Simulation summary

We ran r²SCAN on orthorhombic PbCuScSeS2 [No. 63] and found that its nearest-neighbour Cu–S distance is 2.28 angstrom, its nearest-neighbour Cu–Se distance is 2.46 angstrom, its nearest-neighbour Sc–S distance is 2.62 angstrom and its nearest-neighbour Pb–S distance is 3.05 angstrom. We ran SevenNet-0 (machine-learned potential) on monoclinic Fe3CuBi2Sb2Te4 [No. 6] ((1,1) superlattice) (remark: not the ground state; doubtful: it relaxed to a cell whose proportions differ from the given one's by over 8%) and found that its GH is 6.55 GPa, its polycrystalline Young's modulus (Hill) is 18.26 GPa, its highest Γ-point phonon frequency of the simulation cell is 236.7 1/cm, its Poisson's ratio (Hill) is 0.395, its longitudinal sound velocity vl (polycrystalline) is 2.458 km/s and its isotropic aggregate VS is 1.024 km/s. When monoclinic La2YNi4Ga2 [No. 12] is calculated with r²SCAN, the principal EFG component Vzz at the La site is 7.42 ×10²¹ V/m², the ηQ(La) is 0.21, the absolute value of the nuclear quadrupole coupling constant of lanthanum is 37.0 MHz, the max. NQR freq. (La) is 7.88 MHz, the principal EFG component Vzz at the Y site is -7.66 ×10²¹ V/m² and the ηQ(Y) is 0.43. We ran HSE06 on monoclinic K2LaPrS4 [No. 10] (remark: 4f levels left out) and found that its calculated band gap Eg is 3.3 eV. When hexagonal Zr4CuInC2 [No. 187] is calculated with r²SCAN, the unscreened plasma energy of the conduction electrons is 3.00 eV, the lowest principal unscreened plasma frequency is 1.50 eV, the lowest plasmon excitation energy is 15.34 eV, the solar absorptance αs (opaque) is 48 %, the visible transmittance T_vis at a film thickness of 10 nm is 35 % and the spectral width of the hyperbolic regime is 0.00 eV. We ran r2SCAN+rVV10 on Ti3SiC2(0001) (P6_3/mmc)/CuAlS2(101) (I-42d) and found that its minimum atom–atom distance between film and substrate is 2.37 angstrom and its interface dipole Δ is 0.422 eV. When tetragonal VNiPd6 [No. 123] is calculated with r²SCAN, the calculated band gap Eg is 0.0 eV. We ran HSE06 on Sc on Al's site next to interstitial N in wurtzite AlN [P63mc] and found that its (-/3-) level relative to the valence band maximum is 4.92 eV and its (-/3-) level's depth below the conduction band minimum is 0.68 eV. When Rb2Li2Mg3H4F6 [I4/mmm] is calculated with HSE06, the calculated band gap Eg is 6.1 eV. We ran r2SCAN+U on the (10-1) facet of triclinic Na4CoO4 [No. 2] (Na-terminated, with NaO beneath) and found that its mean of the two principal surface stresses (tension positive) is 0.1 N/m. When hexagonal PbSi4O9 [No. 188] is calculated with HSE06, the calculated band gap Eg is 4.8 eV. When Mn2VGa [Fm-3m] (double counting: fixed, bands: r2scan, kelvin: 600) is calculated with r2SCAN+DMFT at 600 K with a fixed double counting, paramagnetic, the paramagnetic DMFT band gap is 0.0 eV and the largest equal-time local moment ⟨m_z²⟩^(1/2) from dynamical mean-field theory (DMFT) is 2.39 μB.